First-principles data

[r2SCAN] hexagonal Zr6FeZn2 (P-62m, no. 189): Zr–Fe nearest-neighbor distance = 2.57 angstrom, Zr–Zn nearest-neighbor distance = 2.93 angstrom
[r²SCAN+rVV10] trigonal CsKTcI6 (P312, no. 149): Tc–I nearest-neighbor distance = 2.74 angstrom, K–I nearest-neighbor distance = 3.46 angstrom, Cs–I nearest-neighbor distance = 3.76 angstrom
[r2SCAN] BaSn5 (Immm): shortest Sn–Sn distance = 2.93 angstrom, Ba–Sn nearest-neighbor distance = 3.68 angstrom
[r2SCAN] CsY2Ag3S5 (Cmcm): Ag–S nearest-neighbor distance = 2.53 angstrom, Y–S nearest-neighbor distance = 2.73 angstrom, Cs–S nearest-neighbor distance = 3.48 angstrom